| Compound | Space group | Functional | Mean electron mass [m_e] |
|---|---|---|---|
| rocksalt NaH | - | WC | 0.47 |
| TlLaO₂ | No. 166 | r2SCAN meta-GGA | 0.67 |